| formula | symmetry | theory | result |
|---|---|---|---|
| cubic Ba<sub>3</sub>InO | Pm-3m, #221 | r2SCAN+rVV10 | magnetisation 0.053 T; spin polarisation at Fermi level -38 % |
| Nb2MnPd | P4/mmm | r2SCAN meta-GGA | states at the Fermi level per eV per atom of its element (Nb 4d) 0.61; states at the Fermi level per eV per atom of its element (Mn 3d) 0.22; states at the Fermi level per eV per atom of its element (Pd 4d) 0.12 |